Simulation summary

According to HSE, TiMnPtIn [F-43m] (remark: doubtful; another spin order may be lower) has a total magnetic moment per formula unit of 3.29 μB.
According to r2SCAN+U, Cs3Pu2Cl9 [No. 167] has a total magnetic moment per formula unit of 10.00 μB.
According to r²SCAN, K2Pt [No. 140] (remark: the magnetic order is undecided) has a total magnetic moment per formula unit of 0.25 μB.
According to r²SCAN, Dy3O4I [No. 123] (remark: 4f moments left out) has a total magnetic moment per formula unit of 0.00 μB.
According to r²SCAN, ditantalum nitride [No. 58] has a total magnetic moment per formula unit of 0.00 μB.
According to r²SCAN, TaMo5HTe6I2 [No. 144] has a total magnetic moment per formula unit of 0.00 μB.
According to r²SCAN, YAgHg2F8 [No. 119] has a total magnetic moment per formula unit of 0.00 μB.
At the HSE level, BeCdSn2P4 [No. 82] shows a total magnetic moment per formula unit of 0.00 μB.
According to r2SCAN+rVV10, MgHgCd2Te4 [No. 121] has a total magnetic moment per formula unit of 0.00 μB.
According to r²SCAN, Fe4C [No. 65] has a total magnetic moment per formula unit of 9.84 μB.
At the GGA-PBEsol level, cubic double perovskite barium gadolinium niobate shows a total magnetic moment per formula unit of 7.0 μB.
According to HSE, HfMn2Hg3 [No. 123] has a total magnetic moment per formula unit of 0.00 μB.
At the GGA-PBEsol level, ErSb2O4Cl [No. 123] (remark: another spin order may be lower) shows a total magnetic moment per formula unit of 3.00 μB.
According to r²SCAN, RbBa2TeO6 [No. 14] has a total magnetic moment per formula unit of 1.0 μB.
At the GGA-PBEsol level, CoPt5Cu4 [P4/mmm] shows a total magnetic moment per formula unit of 2.71 μB.
According to LDA, MnIr2Zn [No. 225] (remark: not the ground state) has a total magnetic moment per formula unit of 3.08 μB.
At the LDA level, VNiSi [No. 216] (remark: another spin order may be lower) shows a total magnetic moment per formula unit of 0.75 μB.
According to r²SCAN, Co2ZnSi [No. 225] has a total magnetic moment per formula unit of 0.00 μB.
According to GGA-PBE, Rb3Au3Sb2 [No. 166] has a total magnetic moment per formula unit of 0.00 μB.
At the r²SCAN level, Mg4CdZnN4 [No. 65] shows a total magnetic moment per formula unit of 0.00 μB.
At the r2SCAN+U level, ZnCoF6 [No. 148] shows a total magnetic moment per formula unit of 0.00 μB.
According to r2SCAN+rVV10, Rh3InPb2 [No. 194] has a total magnetic moment per formula unit of 0.00 μB.
According to r²SCAN, Sc3AsS [Pnma] (remark: the magnetic order is undecided) has a total magnetic moment per formula unit of 0.00 μB.
According to optB86b-vdW, Li4PdBr2 [No. 166] has a total magnetic moment per formula unit of 0.00 μB.